First-principles data

Calculations on rock salt InN (Fm3̄m) with MACE-MPA-0 (machine-learned potential) yield an energy per atom referenced to the R3m structure of 208.7 meV atom⁻¹.